According to r2SCAN+rVV10, Ag2CdGeTe4 (I-4) has a basal-plane hole effective mass of 0.53 mₑ and a m*h,∥c of 0.44 mₑ.